intermetallic WCoCu (Imm2, #44) | HISS | unit-cell volume: 72.78 Å³ | number of atoms in the cell: 6 | volume per atom: 12.13 Å³
Ag3As2O7 (P21/c, #14) | r2SCAN | unit-cell volume (Z = 4): 697.4 Å³
Mg2Zn3O5 (I-4m2) | MACE-MPA-0+D3(BJ) (machine-learned potential) | unit-cell volume: 240.6 Å³ | number of formula units Z: 2
lead cadmium tin telluride (Pb3CdSn2Te6) (Amm2, #38) | HSE06 | unit-cell volume (Z = 2): 788.0 Å³ | volume per atom: 32.83 Å³
rhombohedral arsenic | LDA | unit-cell volume (hexagonal axes, 6 atoms): 122.3 Å³
intermetallic Ba2Ir3InSn4 (P-4m2, #115) | r2SCAN | unit-cell volume: 246.2 Å³ | number of atoms in the cell: 10
C7H3AgN2O6 (P21/c, #14) | r2SCAN+rVV10 | unit-cell volume (Z = 4): 784.3 Å³
zinc cobalt manganese oxide (ZnCo2MnO4) (Amm2, #38) | r2SCAN+U | unit-cell volume (Z = 2): 205.6 Å³